DFT results

With PBE, we obtain for Zr3Mn3Bi2 (R32) a cell volume (hexagonal axes) of 477.0 Å³, a number of formula units Z of 3 and a volume per atom of 19.87 Å³.